r²SCAN+rVV10 gives CaAg2HgCl6 [R3] an energy above the ground-state hull of 36 meV/atom, an energy of cohesion of 3.05 eV per atom, a ρ of 4.51 g/cm^3 and a ΔEf with SOC of -1.323 eV per atom.
r2SCAN meta-GGA predicts that Ag2HfTeO6 [Fm-3m] has an energy above the ground-state hull of 35 meV/atom, an energy of cohesion of 4.72 eV per atom, a ρ of 8.22 g/cm^3 and a ΔEf with SOC of -1.570 eV per atom.
r2SCAN meta-GGA predicts that RbTl2RuF6 [Pmmn] has an energy above the ground-state hull of 45 meV/atom, an energy of cohesion of 3.81 eV per atom, a ρ of 5.88 g/cm^3 and a ΔEf with SOC of -2.120 eV per atom.
r²SCAN+rVV10 gives Pd2Se3 [Cmcm] an energy above the ground-state hull of 27 meV/atom, an energy of cohesion of 3.72 eV per atom and a ρ of 6.57 g/cm^3.